DFT results

DFT (r2SCAN) predicts that GeAsTe (#156) has a density of 5.64 g/cm³, an energy above competing phases of 77 meV/atom, a cohesive energy of 2.99 eV/atom and a states at Fermi level of 0.09 per eV per atom. DFT (r2SCAN) gives α-lithium metaborate a density of 2.24 g/cm³ and a cohesive energy of 5.91 eV/atom. In experiments on it, the density is 2.18 g/cm³. DFT (PBEsol) gives MgCuIn (#194) a density of 6.28 g/cm³ and a states at Fermi level of 0.28 per eV per atom. r2SCAN+rVV10 gives potassium tetrachlorochromate(II) (#14) a density of 2.40 g/cm³, an energy above competing phases of 13 meV/atom and a cohesive energy of 3.49 eV/atom. DFT (PBEsol) gives HfTaVC₂ (#160) a density of 11.79 g/cm³, a mean distance to the nearest neighbour of 2.145 Å, a lattice constant a of 3.108 Å, a lattice constant c of 21.94 Å and a mean distance from the Hf site to its 3 nearest neighbours of 2.196 Å. r2SCAN+rVV10 predicts that zircon-type ScAsO4 (I41/amd) has a density of 4.45 g/cm³, an energy above competing phases of -113 meV/atom and a cohesive energy of 5.64 eV/atom. DFT (PBE) gives Lu₂TaOs₅Si₂ (#127) a density of 15.71 g/cm³, an energy above competing phases of 2 meV/atom, a cohesive energy of 7.25 eV/atom and a states at Fermi level of 0.42 per eV per atom. DFT (r2SCAN) predicts that K2Ba4W2O11 (P1) has a density of 5.86 g/cm³ and a cohesive energy of 5.72 eV/atom.